Calculated properties

CoLiRb$_{2}$F$_{6}$ (R-3m) was studied in r2SCAN+U, where its mean atomic volume equals 14 Å3/atom.